Simulation summary

SnRbIO6 (space group P6322), conduction-band electrons / HSE06 with spin–orbit coupling / S at carrier concentration 1e+18 cm⁻³ and T = 600 K: -515 μV K⁻¹ / S at carrier concentration 1e+19 cm⁻³ and T = 600 K: -319 μV K⁻¹ / S at carrier concentration 1e+20 cm⁻³ and T = 600 K: -141 μV K⁻¹ / S at carrier concentration 1e+21 cm⁻³ and T = 600 K: -41 μV K⁻¹
CsTh2(PO4)3 (space group C2/c), electrons / HSE06 with spin–orbit coupling (remark: The electrons are so heavy that they may hop rather than move in bands, which the calculation assumes) / S at carrier concentration 1e+18 cm⁻³ and T = 600 K: -828 μV K⁻¹ / S at carrier concentration 1e+19 cm⁻³ and T = 600 K: -629 μV K⁻¹ / S at carrier concentration 1e+20 cm⁻³ and T = 600 K: -430 μV K⁻¹ / S at carrier concentration 1e+21 cm⁻³ and T = 600 K: -229 μV K⁻¹
GaLaOS2 (space group Pbcm), p-type conduction / r2SCAN with spin–orbit coupling / S at carrier concentration 1e+18 cm⁻³ and T = 600 K: 682 μV K⁻¹ / S at carrier concentration 1e+19 cm⁻³ and T = 600 K: 484 μV K⁻¹ / S at carrier concentration 1e+20 cm⁻³ and T = 600 K: 286 μV K⁻¹ / S at carrier concentration 1e+21 cm⁻³ and T = 600 K: 95 μV K⁻¹
barium zirconium oxide Ba2Zr7O16 (space group R-3), p-type conduction / r2SCAN with spin–orbit coupling / S at carrier concentration 1e+18 cm⁻³ and T = 600 K: 749 μV K⁻¹ / S at carrier concentration 1e+19 cm⁻³ and T = 600 K: 551 μV K⁻¹ / S at carrier concentration 1e+20 cm⁻³ and T = 600 K: 355 μV K⁻¹ / S at carrier concentration 1e+21 cm⁻³ and T = 600 K: 178 μV K⁻¹